Simulation summary

r2SCAN predicts that NaTl2IrO6 in R3 has a ΔE_hull of 30 meV per atom, a cohesive energy Ec of 3.91 eV per atom, an electronic density of states at the Fermi level N(EF) of 0.09 per eV per atom, a Sommerfeld parameter γ from the bare DOS at EF of 2.0 mJ/(mol K²), a crystal density of 9.14 g/cm³ and a formation energy with SOC of -0.954 eV per atom. r2SCAN gives SrAgGa2Sn in Imm2 a ΔE_hull of 29 meV per atom, a cohesive energy Ec of 3.12 eV per atom, an electronic density of states at the Fermi level N(EF) of 0.23 per eV per atom, a Sommerfeld parameter γ from the bare DOS at EF of 2.70 mJ/(mol K²), a crystal density of 6.45 g/cm³ and a formation energy with SOC of -0.402 eV per atom. r2SCAN predicts that CaFe6As4 in P-6m2 has a ΔE_hull of 100 meV per atom, a cohesive energy Ec of 3.99 eV per atom, an electronic density of states at the Fermi level N(EF) of 0.48 per eV per atom, a Sommerfeld parameter γ from the bare DOS at EF of 12.4 mJ/(mol K²) and a crystal density of 6.72 g/cm³. PBEsol+DMFT gives orthorhombic TiCo3Al2 (010) in Cmmm (6.1 Å thin film) an electronic specific heat coefficient of 15.024 mJ/(mol K²). r2SCAN predicts that amorphous cobalt-hafnium-aluminum alloy (70 at.% Co, 18 at.% Hf and 12 at.% Al) (remark: a learned potential made the glass) has a vibrational entropy S_vib at 300 K of 3.82 k_B per atom and a zero-point energy of 34.6 meV per atom. r2SCAN gives amorphous Fe39Co33B28 (remark: a learned potential made the glass) a vibrational entropy S_vib at 300 K of 2.75 k_B per atom and a zero-point energy of 54.2 meV per atom. harmonic phonons (r²SCAN+U, with PBEsol+U's Born charges) gives orthorhombic Li7V2O6F3 in Cmcm a S_vib (298 K, r2SCAN+U) of 284 J/(mol K), a r2SCAN+U harmonic constant-volume heat capacity at 298 K of 335 J/(mol K), a minimum phonon frequency over cell-doubling q-points calculated with r2SCAN+U (negative values indicate imaginary modes) of 22 cm^-1, a r2SCAN+U top-to-bottom frequency ratio of the first phonon gap (1 if gapless) of 1, a highest Γ-point phonon frequency without LO-TO splitting (r2SCAN+U) of 909 cm^-1 and a wavenumber of the largest imaginary mode at the r²SCAN+U level (written as negative, 0 if absent) of 0 cm^-1. r2SCAN predicts that tetragonal Mn4FeNi15 in P4/mmm has a ΔE_hull of 0.0 meV per atom, a cohesive energy Ec of 4.56 eV per atom, an electronic density of states at the Fermi level N(EF) of 0.41 per eV per atom, a Sommerfeld parameter γ from the bare DOS at EF of 19.4 mJ/(mol K²) and a crystal density of 8.64 g/cm³. r²SCAN, harmonic, at constant volume gives orthorhombic Ca2GaSi3 in Imm2 a harmonic vibrational heat capacity at 298 K calculated with r2SCAN of 135.6 J/(mol K). PBEsol+DMFT gives tetragonal Pd2InHf in P4/mmm an electronic specific heat coefficient of 5.032 mJ/(mol K²). r²SCAN+rVV10 gives amorphous Si58Al32B10 oxide (remark: a learned potential made the glass) a vibrational entropy S_vib at 300 K of 1.68 k_B per atom and a zero-point energy of 103 meV per atom. r2SCAN predicts that orthorhombic BeSiAsP in I2_12_12_1 has a vibrational entropy at 50 K of 3.6 J/(mol K), a vibrational entropy at 100 K of 17.2 J/(mol K), a vibrational entropy at 200 K of 48.8 J/(mol K), a vibrational entropy at 298 K of 77.2 J/(mol K), a vibrational entropy at 600 K of 138.0 J/(mol K) and a vibrational entropy at 1000 K of 186.8 J/(mol K). PBEsol+DMFT predicts that C15b MgLuNi4 has an electronic specific heat coefficient of 14.184 mJ/(mol K²). r2SCAN gives orthorhombic La4Co2Ag in Cmcm a ΔE_hull of 76 meV per atom, a cohesive energy Ec of 4.05 eV per atom, an electronic density of states at the Fermi level N(EF) of 0.78 per eV per atom, a Sommerfeld parameter γ from the bare DOS at EF of 12.88 mJ/(mol K²) and a crystal density of 6.98 g/cm³. r²SCAN+rVV10 gives a-AsS3 (remark: a learned potential made the glass) a vibrational entropy S_vib at 300 K of 4.04 k_B per atom and a zero-point energy of 39.9 meV per atom. r2SCAN predicts that cubic ZrOSe in P2_13 has a CV,m at 50 K of 12.0 J/(mol K), a CV,m at 100 K of 33.6 J/(mol K), a CV,m at 200 K of 55.8 J/(mol K), a CV,m at 298 K of 64.5 J/(mol K), a CV,m at 600 K of 72.0 J/(mol K) and a CV,m at 1000 K of 73.8 J/(mol K). r2SCAN predicts that orthorhombic CaCo2In3 in Cmcm has a ΔE_hull of 210 meV per atom, a cohesive energy Ec of 3.21 eV per atom, an electronic density of states at the Fermi level N(EF) of 0.39 per eV per atom, a Sommerfeld parameter γ from the bare DOS at EF of 5.46 mJ/(mol K²) and a crystal density of 6.90 g/cm³. r2SCAN predicts that amorphous cobalt-hafnium alloy (84 at.% Co and 16 at.% Hf) (remark: a learned potential made the glass; some cells are partly ordered) has a vibrational entropy S_vib at 300 K of 3.85 k_B per atom and a zero-point energy of 33.4 meV per atom. r2SCAN predicts that cubic CoPt7 in Fm-3m has a vibrational entropy at 50 K of 40.0 J/(mol K), a vibrational entropy at 100 K of 121.6 J/(mol K), a vibrational entropy at 200 K of 240.0 J/(mol K), a vibrational entropy at 298 K of 316.0 J/(mol K), a vibrational entropy at 600 K of 452.8 J/(mol K) and a vibrational entropy at 1000 K of 554.4 J/(mol K). r²SCAN+rVV10 gives a-In-Zn-Al-O (cation ratio In:Zn:Al = 57:29:14) (remark: a learned potential made the glass) a vibrational entropy S_vib at 300 K of 2.60 k_B per atom and a zero-point energy of 63.4 meV per atom. PBEsol+DMFT gives rhombohedral Cr2TaNbC4 in R-3m an electronic specific heat coefficient of 57.464 mJ/(mol K²). r²SCAN+rVV10 gives monoclinic Y2MgTe4 in C2/m a vibrational entropy at 50 K of 43.4 J/(mol K), a vibrational entropy at 100 K of 118.3 J/(mol K), a vibrational entropy at 200 K of 222.6 J/(mol K), a vibrational entropy at 298 K of 289.1 J/(mol K), a vibrational entropy at 600 K of 408.8 J/(mol K) and a vibrational entropy at 1000 K of 497.7 J/(mol K). r2SCAN predicts that rhombohedral CrPd12Cu6 in R-3 has a ΔE_hull of 27 meV per atom, a cohesive energy Ec of 4.09 eV per atom, an electronic density of states at the Fermi level N(EF) of 1.03 per eV per atom, a Sommerfeld parameter γ from the bare DOS at EF of 46.0 mJ/(mol K²) and a crystal density of 10.75 g/cm³. PBEsol+DMFT predicts that cubic Ti3InO in Pm-3m has an electronic specific heat coefficient of 33.845 mJ/(mol K²).